First-principles data

| compound | symmetry | functional | cell volume per atom [Å3/atom] |
|---|---|---|---|
| rhombohedral SrPb2SnTe4 | R-3m, rhombohedral | HSEsol | 33.6 |
| rhombohedral In3BSbAs3 | R3m, rhombohedral | GAM | 27.7 |